DFT results

Cs₂MoTc₂As₃ (Amm2) by r²SCAN+rVV10 -> cell volume V (32 atoms) 863.4 Å³
GeSi2N4 (P21/m) by DFT (PBEsol) -> unit cell volume 157.0 Å³, number of formula units Z 2
VMnF₆ (R3̄) by r2SCAN meta-GGA (remark: not the ground state) -> unit cell volume (hexagonal axes, Z = 3) 315.1 Å³, volume per atom 13.13 Å³
Li₂SrSe₂ (P3̄m1) by r²SCAN+rVV10 -> conventional cell volume 114.5 Å³, number of formula units Z 1, volume per atom 22.91 Å³
CaZn₂P₂ (P3̄m1) by revTPSS -> unit-cell volume 93.63 Å³, number of atoms in the cell 5
fayalite (ferrous orthosilicate) by revPBE+D3 (remark: D3 may have made this false) -> unit cell volume (28 atoms) 305.2 Å³
BaCdF₄ (Cmc2₁) by SevenNet-l3i5 (machine-learned potential) -> cell volume 435.1 Å³, number of formula units Z 4
Ti₄Pt₃NiGe₄ (R3m) by DFT (PBEsol) -> cell volume V (hexagonal axes, 36 atoms) 599.3 Å³